Computed values

Calculations on C10H16O2 (No. 4) with r²SCAN+rVV10 yield a hull distance of 137 meV/atom, a cohesive energy of 4.52 eV atom⁻¹ and a volumetric mass density of 1.30 g/cc. Calculations on ordered Mg0.75Cd0.25F2 (No. 65) (under biaxial strain of +1.5% in the (100) plane) with GGA-PBEsol yield a length of lattice vector a of 6.634 Å, a b lattice parameter of 6.871 Å, a lattice constant c of 6.445 Å, a volumetric mass density of 3.814 g/cc, a mean nearest-neighbour distance of 2.021 Å and a minimum first-shell distance around Mg of 1.967 Å. Calculations on the (0001) face of Nb3 Se4 (No. 176) (film thickness 6.9 Å) with vdW-DF-C09 yield an E_vac − E_F of 4.41 eV. With GGA-PBEsol, we obtain for Cu1 Pt6 Sb1 (No. 225) (remark: doubtful: the average over energy may be far from the value at the Fermi level itself, and can even change the other way) a near-Fermi-level density of states (DOS, window half-width ≈ 0.2 eV) of 0.729 states/eV per atom. With r²SCAN, we obtain for monoclinic SiP2O7 (at 600 kelvin) a force from third-order IFCs as % of that from second-order IFCs at classical thermal displacements of 16, a percentage contribution of four-phonon processes to the scattering of heat-carrying phonons of 15 and a 100 × κ_C/(κ_P + κ_C) of 32. Calculations on Cr4 Mo1 Ta1 Ti2 (No. 47) with HSE yield a V/N of 13.7 A^3/atom. With r²SCAN, we obtain for La1 Mg1 Pd1 Si2 (No. 119) an unscreened Drude plasma energy of 3.92 eV, a minimum unscreened plasma energy over polarizations of 3.57 eV, a lowest plasmon frequency of 14.82 eV, an onset of interband transitions of 0.34 eV, a solar absorptance α_s (opaque) of 50 % and a VLT (10 nm film) of 29 %. Calculations on Ba2 F2 Ge1 S3 (No. 62) with r²SCAN yield a root-mean-square displacement of Ba along one axis at 0 K of 0.038 Å, a root-mean-square displacement of Ge along one axis at 0 K of 0.042 Å, a root-mean-square displacement of S along one axis at 0 K of 0.056 Å and a root-mean-square displacement of F along one axis at 0 K of 0.066 Å. With r²SCAN+rVV10, we obtain for As1 Rb1 S3 (No. 4) a V_zz(Rb) of -1.22 ×10²¹ V/m², a quadrupole asymmetry parameter for rubidium of 0.54, a modulus of the rubidium nuclear quadrupole coupling e²Qq/h of 3.92 MHz, a highest nuclear quadrupole resonance frequency of rubidium of 2.06 MHz, a V_zz(As) of -23.1 ×10²¹ V/m² and a quadrupole asymmetry parameter for arsenic of 0.30. Calculations on Mg1 Mo3 O12 Zr1 (No. 33) with r²SCAN yield an electron density-of-states effective mass of 6.7 m_0, an effective conduction band density of states (300 K) of 4.4e+20 cm^-3, an energy separation to the next conduction band of 0.00 eV, an effective mass of a hole (m*_h) of 11 m_0, a hole DOS mass m_dh of 9.3 m_0 and an effective DOS N_v (T = 300 K) of 7.1e+20 cm^-3. With r²SCAN, we obtain for ordered TiGe1.5Si0.5 (No. 51) a mean ε2 over 800–2500 nm (interband only, no Drude term) of 29. With GGA-PBEsol, we obtain for Ti2TaCo (I4/mmm) a near-Fermi-level density of states (DOS, window half-width ≈ 0.2 eV) of 0.895 states/eV per atom. With r²SCAN, we obtain for La2 Ni1 Rh2 Sc1 Sn3 (No. 38) a real relative permittivity (n² − k²) at 633 nm of 3.5 and an imaginary part of the relative permittivity at 633 nm of 23. Calculations on a TiS3 (001) [P2_1/m]/ScNbO4 (010) [P2/c] heterostructure with r²SCAN+rVV10 with HSE06 band edges yield a VBO (TiS3 − ScNbO4) of 1.91 eV and a CBO (TiS3 − ScNbO4) of -2.14 eV. Calculations on Ga1 O3 Sc1 (No. 194) (lattice fixed to that of ScInO3) with GGA-PBEsol yield a mean nearest-neighbour distance of 2.108 Å and an average nearest-neighbor distance at the 6-coordinate Ga site of 2.194 Å. With r²SCAN, we obtain for Ba3Au3Sn8 (C2/m) a Fermi-level density of states g(E_F) in the presence of SOC of 0.31 per eV per atom.